Computed values

Compound & Space group & System & Functional & Remark & Result \\
\hline
Ru2ZnGa4Ge & P42/m & temperature: 600, bands: hse06, carriers: holes, doping: 19 & AMSET without the carriers' screening of phonons (r2SCAN's bands fitted to HSE06's, with spin-orbit coupling) & - & p-type Seebeck coefficient S (10¹⁹ cm⁻³, 600 K, AMSET) 391 μV/K; AMSET power factor S²σ at optimal hole doping at 600 K 37.0 μW/(cm K²); doping-optimised p-type AMSET power factor along the most favourable axis at 600 K 49.8 μW/(cm K²); AMSET p-type PF_best/PF_worst at 600 K and the optimal doping for the best axis 1.6; dimensionless figure of merit at 600 K, optimized over hole concentration, for an assumed phonon thermal conductivity 1.25 \\
Bi3ScNb12O36 & Cm & - & r2SCANh & - & ΔE_f -2.72 eV per atom \\
orthorhombic Sn(SCN)F & Pnma & - & r2SCAN+rVV10 & - & CBM effective mass 0.87 m0 \\
monoclinic SrPbO2 & C2/c & - & r2SCAN+rVV10 & - & magnetic moment 0.00 μ_B/atom \\
rhombohedral Mg4Ag3Zn & R-3m & - & r²SCAN & - & plasma frequency ω_p 7.95 eV; r.m.s. Fermi speed 12.8 ×10⁵ m/s; λ × ρ_0 10.2 ×10⁻¹⁶ Ω m²; ω_p,min 7.69 eV; maximum Drude plasma frequency 8.08 eV; figure of merit ρλ along the optimal transport axis 9.79 ×10⁻¹⁶ Ω m² \\
cubic Ca6InO8 & Fm-3m & - & r2SCAN+rVV10 & the magnetic order is undecided & magnetic moment 0.07 μ_B/atom \\
orthorhombic YGaTe3 & Ama2 & mobile electrons & HSE06 + spin-orbit coupling & - & absolute Seebeck coefficient S(T = 300 K) at doping level N = 1e+18 cm⁻³ -355 μV/K; absolute Seebeck coefficient S(T = 300 K) at doping level N = 1e+19 cm⁻³ -169 μV/K; absolute Seebeck coefficient S(T = 300 K) at doping level N = 1e+20 cm⁻³ -55 μV/K; absolute Seebeck coefficient S(T = 300 K) at doping level N = 1e+21 cm⁻³ -29 μV/K \\
tetragonal Ti2W & I4/mmm & -1.5% biaxial strain parallel to (001) & HSE & without LO-TO splitting & highest optical phonon frequency at Γ 278 cm^-1 \\
α-Ti3SiC2(10-12)/tetragonal Ba2ZrO4(001) interface & - & - & r2SCAN+rVV10 & this method failed a lab check: work of separation & work of separation (WoS) 0.93 J/m² \\
Fr2LiYbI6 & Fm-3m & - & r2SCAN+rVV10 & - & site-projected magnetic moment of Yb 0.65 μ_B; site-projected magnetic moment of I 0.03 μ_B \\
cubic HfN(100)/cubic MgAg(100) interface & - & - & r2SCAN+rVV10 & - & work of separation (WoS) 2.23 J/m²; closest atomic contact across the interface 2.16 Å; work function of HfN minus that of MgAg -1.27 eV \\
tetragonal Hf2PdCu3 & P4mm & - & r²SCAN & - & G-modulus 57.7 GPa; elastic modulus 154 GPa; ν 0.33; density 11.7 g/cm³; bulk modulus (K) 155 GPa; A^U 1.8 \\
AgMnSe2 & R3m & - & r²SCAN & - & saturation magnetization 0.53 T; spin polarization of the density of states at the Fermi level 100 % \\
orthorhombic Ge2S3 & Pnma & - & r2SCAN+rVV10 & - & average second-order on-site IFC of Ge atoms 136 N/m; average second-order on-site IFC of S atoms 129 N/m \\
K2NaInAs2 & Ibam & - & r2SCAN+rVV10 & - & specific isochoric heat capacity c_v at T = 298 K 0.395 J g⁻¹ K⁻¹ \\
orthorhombic Hf3AsN & Cmcm & - & r²SCAN & - & DOS at the Fermi level 0.28 per eV per atom \\
tetragonal LiAcAgGe2 & I-4m2 & - & r²SCAN & - & ⟨ε_2^inter⟩ (800–2500 nm) 19 \\
orthorhombic LaAsSe3 & Pnma & - & r²SCAN & - & lanthanum electric field gradient (V_zz) -5.43 ×10²¹ V/m²; EFG asymmetry parameter η at the La site 0.67; La NQCC (absolute value) 27.0 MHz; position of the highest-frequency peak in the lanthanum NQR spectrum 5.52 MHz; arsenic electric field gradient (V_zz) -4.95 ×10²¹ V/m²; EFG asymmetry parameter η at the As site 0.85 \\
trigonal Ti2Ni3CuAl2 & P3m1 & - & r²SCAN & - & G-modulus 77.2 GPa; elastic modulus 200 GPa; ν 0.30; density 6.10 g/cm³; bulk modulus (K) 163 GPa; A^U 0.33 \\
orthorhombic Ca2PtGeSi2 & Fmmm & - & r²SCAN & - & CIE L* 70; a* value -4; colour coordinate b* -1; CIE 1976 a,b chroma 4 \\
LiBaScS3 & Cmcm & - & r²SCAN & - & number of 5p electrons per barium atom in filled states 6.0; occupied Ba 5p band centre relative to the VBM -12.12 eV; number of 3d electrons per scandium atom in filled states 1.6; number of 3p electrons per sulfur atom in filled states 5.1; occupied S 3p band centre relative to the VBM -1.83 eV \\
hexagonal NbFe6Ge6 & P6/mmm & - & r²SCAN & - & niobium electric field gradient (V_zz) -4.74 ×10²¹ V/m²; EFG asymmetry parameter η at the Nb site 0.00; Nb NQCC (absolute value) 36.7 MHz; position of the highest-frequency peak in the niobium NQR spectrum 6.11 MHz; iron electric field gradient (V_zz) -3.83 ×10²¹ V/m²; EFG asymmetry parameter η at the Fe site 0.40 \\
monoclinic Mn13Co2 & C2/m & - & GGA-PBEsol & doubtful & average DOS within approximately ±0.4 eV of the Fermi level 1.304 states/eV per atom; spin polarisation of the electronic states near the Fermi level 12.00 %; maximum site-projected spin moment 1.405 μ_B \\
MgLa2GeO6 & R-3 & - & GGA-PBEsol & - & lowest optical-branch frequency at the BZ center (negative for an imaginary mode) 23.31 cm^-1 \\